| Formula | Symmetry | Functional | Unit cell volume (22 atoms) [Å³] | Volume per atom [Å³] |
|---|---|---|---|---|
| EuFeO7P2 | P-1 | r²SCAN+U | 268.4 | 12.20 |